Within rev-vdW-DF2, W2SeTe3 (space group #44) is found to have a unit cell volume of 584.6 Å³, a number of formula units Z of 4 and a volume per atom of 24.36 Å³.
AlB2-type magnesium diboride was studied in GGA-PBEsol, where its unit cell volume (Z = 1) equals 28.41 Å³ and its volume per atom equals 9.471 Å³.
Within MACE-MPA-0 (machine-learned potential), the calcium nickel hydride CaNiH3 (space group #221) is found to have a unit cell volume (5 atoms) of 44.38 Å³ and a volume per atom of 8.876 Å³.
Within r²SCAN, the copper tantalum fluoride CuTaF8 (space group #12) is found to have a unit cell volume of 263.0 Å³, a number of formula units Z of 2 and a volume per atom of 13.15 Å³.
ordered Hf0.5Zr0.5O2 (space group #4) was studied in PET-MAD-S 1.6+D3(BJ) (machine-learned potential), where its unit cell volume equals 134.1 Å³ and its number of atoms in the cell equals 12.
Ga4PAsSb2 (space group #82) was studied in LDA, where its unit cell volume (16 atoms) equals 385.6 Å³.
Within PET-MAD-S 1.6 (machine-learned potential), the Sc-Zr-Al compound Sc2Zr2Al3 (space group #191) is found to have a unit cell volume of 140.7 Å³ and a number of atoms in the cell of 7.
Within r²SCAN, the Ni-Sn compound NiSn3 (space group #176) is found to have a unit cell volume (8 atoms) of 174.4 Å³.